DFT results

Calculations on ordered Ba₀.₅Sr₀.₅TiO₃ (Fm3̄m, no. 225) with DFT-PBEsol yield a maximum phonon frequency at Γ (simulation cell) of 788.1 cm-1.

Calculations on a neutral vacant Hf site (Va(Hf)) in hafnium oxide HfO₂ (Pbcn, no. 60) with DFT-r2SCAN yield a total magnetic moment difference (cell with one vacancy minus perfect cell) of 2 μB.

With HSE06 + spin-orbit coupling, we obtain for CB electrons in rubidium silver tantalum sulfide Rb₂AgTaS₄ (Fddd, no. 70) an absolute Seebeck coefficient S(T = 600 K) at doping level N = 1e+18 cm⁻³ of -754 μV K⁻¹, an absolute Seebeck coefficient S(T = 600 K) at doping level N = 1e+19 cm⁻³ of -556 μV K⁻¹, an absolute Seebeck coefficient S(T = 600 K) at doping level N = 1e+20 cm⁻³ of -357 μV K⁻¹ and an absolute Seebeck coefficient S(T = 600 K) at doping level N = 1e+21 cm⁻³ of -156 μV K⁻¹.

With DFT-HSE06, we obtain for Ba₂(CN₂)ICl (Cm, no. 8) a theoretical energy band gap of 5.07 eV.

Calculations on the chromium vanadium fluoride CrVF₆ (R3̄, no. 148) (300 K) with r2SCAN+U yield a cubic force at classical thermal amplitudes (% of harmonic) of 18, a four-phonon scattering as a percentage of all scattering of heat-carrying phonons of 7 and a percentage of lattice thermal conductivity from wave-like tunnelling of 4.

With PET-MAD-S 1.6+D3(BJ) (machine-learned potential), we obtain for C₁₆H₄Br₄N₄ (P1̄, no. 2) (biaxially strained by +3.6% in the (100) plane) a V/N of 14.2 Å³/atom.

With HSEsol, we obtain for the barium hafnium selenide Ba₂HfSe₄ (I4/mmm, no. 139) a theoretical direct gap Eg,dir of 1.284 eV.

Calculations on the barium calcium copper oxide Ba₄CaCu₃O₉ (Pm3̄n, no. 223) (300 K) with DFT-r2SCAN yield a wavenumber below which modes carry 50% of the heat in a polycrystal with 100 nm grains of 67 cm-1 and a wavenumber below which modes carry 90% of the heat in a polycrystal with 100 nm grains of 282 cm-1.

Calculations on HfGa3 (I4/mmm) with DFT-r2SCAN yield a modulus of rigidity of 74.5 GPa and a modulus of elasticity of 183 GPa.

Calculations on the scandium zirconium nitride ScZrN (P6̄m2, no. 187) (biaxially strained by +1.5% in the (112̄0) plane) with DFT-PBEsol yield a frequency of the lowest Γ-point optical mode (negative values denote imaginary frequencies) of 41.18 cm-1.

Calculations on NaBa₃SbO₆ (R3̄c, no. 167) with DFT-r2SCAN yield an occupation n_2p per O atom of 5.3 and an oxygen 2p band centre (filled states only, valence band top at zero) of -1.34 eV.

With DFT-HSE06, we obtain for a Te self-interstitial (Teᵢ) in wurtzite MgTe a double donor level (+/2+) above Ev of 0.46 eV, a double donor level (+/2+) below Ec of 2.92 eV, a donor level (0/+) above Ev of 0.55 eV, a donor level (0/+) below Ec of 2.83 eV, a transition level (2-/0) above Ev of 2.41 eV and a transition level (2-/0) below Ec of 0.96 eV.

With DFT-r2SCAN, we obtain for the Mg-Ir-Sn compound Mg₃IrSn₃ (P6₃/mmc, no. 194) an Ir 5d projected DOS at the Fermi level (states/eV per Ir atom) of 0.23, a Sn 5s projected DOS at the Fermi level (states/eV per Sn atom) of 0.051 and a Sn 5p projected DOS at the Fermi level (states/eV per Sn atom) of 0.31.

Calculations on Sb₂Po₂Te (C2/m, no. 12) with r2SCAN+rVV10 yield a V/N of 34.5 Å³/atom.

With r2SCAN+U, we obtain for the sodium lithium molybdenum fluoride NaLiMoF₆ (C2/c, no. 15) a hole effective density of states (Nv) at 300 K of 1.7e+21 cm^-3, a valence-band separation Ev1 − Ev2 within the VBM spin channel of 0.00 eV and an absolute energy difference between the majority- and minority-spin VBMs of 2.63 eV.

With DFT-HSE06, we obtain for the strontium lutetium oxide Sr₃Lu₄O₉ (R3, no. 146) a formation energy of -3.35 eV atom⁻¹.

Calculations on Se vacancy in CuZn2InSe4 (I-42m) with r2SCAN with HSE06 band edges (remark: further charges may be stable) yield a 0–0 transition energy for electron capture starting from charge state +2 of 0.92 eV and a classical ΔEb for nonradiative electron capture at charge +2 of 0.02 eV.

With r2SCAN with HSE06 band edges, we obtain for N substituting for O (N(O)) in tetragonal YNbO₄ (I4₁/a, no. 88) (remark: further charges may be stable) a triple donor level (2+/3+) above Ev of 1.65 eV, a triple donor level (2+/3+) below Ec of 3.80 eV, a double donor level (+/2+) above Ev of 1.79 eV and a double donor level (+/2+) below Ec of 3.66 eV.

Calculations on the bismuth manganese oxide BiMnO₄ (I4₁md, no. 109) with r2SCAN+U yield a ρ × λ (worst axis) of 76.8 ×10⁻¹⁶ Ω m² and a current spin polarization of -14 %.

Calculations on a Sc self-interstitial (Scᵢ) in scandium indium selenide ScInSe₂ (R3m, no. 160) (optimal growth conditions for forming the defect) with r2SCAN+rVV10 with HSE06 band edges (remark: further charges may be stable) yield an energy of defect formation with the Fermi level at the gap centre of 2.22 eV.

Calculations on the zinc indium sulfide ZnIn₅S₈ (F4̄3m, no. 216) with DFT-r2SCAN yield an elastic constant C11 of 84.9 GPa, an elastic constant C12 of 61.7 GPa and an elastic constant C44 of 27.6 GPa.

Calculations on ML arsenene in contact with NbS₂ with r2SCAN+rVV10 yield an unrelaxed W_sep of 0.299 J/m2, an interfacial spacing of 3.22 Å, a WF of the contact of 6.27 eV and a shift of the vacuum level caused by the 2D overlayer of -0.818 eV.

Calculations on the chromium rhodium sulfide Cr₃RhS₆ (R3̄, no. 148) with DFT-r2SCAN (remark: without LO-TO splitting) yield a highest phonon wavenumber at q = 0 (without LO–TO splitting) of 387 cm-1.

Experimentally, EuB6 (Pm-3m) has a work function of 4.89 eV (298 K). With DFT-r2SCAN, we obtain for the (110) surface of EuB6 (Pm-3m) (ending in 2 B over 2 B) a work function Φ of 5.34 eV.